Calculated properties

Fr2NpI6 [Fm-3m] / DFT-HSE06 / calculated band gap E_g: 2.15 eV
Ba2PN3 [P-1], at 600 K / DFT-r2SCAN / force from third-order IFCs as % of that from second-order IFCs at classical thermal displacements: 22 / Γ_4ph as a percentage of Γ_total for heat-carrying phonons: 20 / percent of lattice heat conduction due to interband phonon tunneling: 28
Rb5AsSe4Cl2 [Amm2] / r2SCAN+rVV10 shifted to the HSE06 gap / static index of refraction (electronic only): 1.86 / high-frequency dielectric constant: 3.45 / n(589 nm): 1.94 / long-wavelength Δn: 0.007 / birefringence at a wavelength of 589 nm: 0.023 / photon energy at which the direct absorption coefficient reaches 1 μm⁻¹: 2.90 eV
Mg4Pd2In [P6_3/mmc] / DFT-r2SCAN / interband ε_2 at 3 eV: 6.4 / interband ε_2 at 5 eV: 3.1
Ca3LaIn4 [P4/mmm] / DFT-r2SCAN / R(450 nm): 57 % / R(550 nm): 61 % / R(633 nm): 64 % / R(650 nm): 64 %
Sr5Ti2N6 [C2/c] / DFT-r2SCAN / energy separation ΔE to the next valence band: 0.00 eV
Ba3YRhO6 [R-3c], holes / HSE06 + SOC (remark: The holes are so heavy that they may hop rather than move in bands, which the calculation assumes) / Seebeck coefficient S at T = 900 K and doping concentration 1e+18 cm⁻³: 855 μV K⁻¹ / Seebeck coefficient S at T = 900 K and doping concentration 1e+19 cm⁻³: 656 μV K⁻¹ / Seebeck coefficient S at T = 900 K and doping concentration 1e+20 cm⁻³: 458 μV K⁻¹ / Seebeck coefficient S at T = 900 K and doping concentration 1e+21 cm⁻³: 262 μV K⁻¹
Ti2NbIr [Ama2] / DFT-r2SCAN / elastic constant C11: 335 GPa / elastic constant C12: 118 GPa / elastic constant C13: 123 GPa / elastic constant C22: 301 GPa / elastic constant C23: 179 GPa / elastic constant C33: 302 GPa
MnFe3As8 [P2/m] / DFT-r2SCAN / shear modulus of elasticity: 94 GPa / Young's modulus: 218 GPa
BaZnAlSi2 [I-4m2] / DFT-r2SCAN / elastic constant C11: 87.9 GPa / elastic constant C12: 44.4 GPa / elastic constant C13: 60.2 GPa / elastic constant C33: 78.0 GPa / elastic constant C44: 54.6 GPa / elastic constant C66: 48.2 GPa
Ta3S4 [P6_3/m] / DFT-HSE06 / calculated band gap including spin-orbit coupling: 0.00 eV
LiZr2Co4Pd2In3 [Immm], (011) facet / DFT-r2SCAN / surface energy σ: 1.66 J/m2
Ba3SnAs3 [Pnma] / r2SCAN+rVV10 / DOS at the Fermi level (SOC included): 0.07 per eV per atom
1T-HfS2 [P-3m1], Al on Hf's site, in the growth that favours it most / r2SCAN+rVV10 with HSE06 band edges (remark: further charges may be stable) / ΔE_f(q = +1) with the Fermi energy at the VBM: 1.54 eV / ΔE_f(q = -1) with the Fermi energy at the VBM: 1.72 eV
Ti4Co2Zn5 [P2/m] / DFT-r2SCAN / ρλ figure of merit along the worst transport axis: 30.9 ×10⁻¹⁶ Ω m²
TiO2(110) (P4_2/mnm)/zircon-type HfSiO4(100) stack / r2SCAN+rVV10 with HSE06 band edges / ΔE_v (film relative to the substrate): 1.60 eV / ΔE_c (film relative to the substrate): -2.32 eV
Hf2ZrIr6Pt3 [C2/m], +1.5% (001) biaxial strain / PET-OMat-S (machine-learned potential) (remark: without LO-TO splitting) / top zone-centre optical mode: 204 cm-1
TiIrO4 [Cmmm] / DFT-r2SCAN / DOS at the Fermi level (SOC included): 0.45 per eV per atom / binding energy per atom relative to free atoms (SOC included): 5.82 eV atom⁻¹
Sr2MgAu2Zn [Ibam] / DFT-r2SCAN / density of states at the Fermi level: 0.61 per eV per atom
NiPtF6 [Fm-3m] / DFT-HSE06 / highest Ni on-site moment magnitude within atom-centered spheres: 1.76 Bohr magnetons
VGa12Al6 [R-3] / DFT-r2SCAN / absorptive part ε_2 of the interband dielectric function averaged from 800 to 2500 nm: 81
As4GeS8 [F-43m] / DFT-PBEsol / 193 nm extinction coefficient: 2.175
MgTaCo2 [Fm-3m], on the lattice of MgTaRu2 / r2SCAN+SOC / density of states within about 0.2 eV of the Fermi energy: 0.459 states/eV per atom / largest atomic spin magnetic moment: 0.991 Bohr magnetons / largest single-atom μ_orb (magnitude): 0.039 Bohr magnetons
Lu2SI2 [R-3m] / r2SCAN+rVV10 / net spin moment: 0.00 μB/atom
Ag2BeSnSe4 [I-42m] / r2SCAN + SOC (remark: The undoped crystal's own electrons and holes change the coefficient by 10 μV/K or more up to 10¹⁸ per cm³ at 300 K, up to 10¹⁹ at 600 K and up to 10²⁰ at 900 K, and the second set's often at heavier doping and lower temperature too. Those values, of which some even have their sign reversed, hang on the gap, and on giving electrons and holes the same relaxation time. r2SCAN usually makes a gap too narrow. HSE06 gives these bands a gap of 0.64 eV) / intrinsic Seebeck coefficient at 300 K: -192 μV K⁻¹ / intrinsic Seebeck coefficient at 600 K: -106 μV K⁻¹ / intrinsic Seebeck coefficient at 900 K: -98 μV K⁻¹
Li2CdGeBr6 [R3] / r2SCAN+rVV10 / energy separation ΔE to the next valence band: 0.72 eV
KAlPH [P6_3mc] / DFT-r2SCAN / electron effective mass in the ab plane: 0.34 m0 / m_e* along c: 1.1 m0
NbW5 [Cmmm] / DFT-r2SCAN / electrical resistivity at 300 K: 4.8 micro-ohm cm
amorphous Si13As27Sb18Te34.4Se7.6 / DFT-HSE06 (remark: a learned potential made the glass) / calculated electronic gap not counting tail states: 1.53 eV
Li3MnN2 [Cmcm] / DFT-r2SCAN / number of 3d electrons per manganese atom in filled states: 5.5 / normalized first moment of the occupied Mn 3d projected density of states about E_F: -2.92 eV / number of 2p electrons per nitrogen atom in filled states: 4.4 / normalized first moment of the occupied N 2p projected density of states about E_F: -4.25 eV
Sr2Ni4InGe3 [P-4m2] / DFT-r2SCAN / unscreened Drude plasma energy: 4.28 eV / lowest bare plasma energy over all polarisations: 3.46 eV / lowest bulk plasmon energy: 13.53 eV / plasmonic figure of merit −ε′/ε″ at 633 nm: 0.64 / solar absorptivity of the opaque material: 38 % / VLT (10 nm film): 39 %
IrPtSi2 [Pmc2_1], periodic 1/1 multilayer / DFT-r2SCAN / cell volume per atom: 14.6 Å³/atom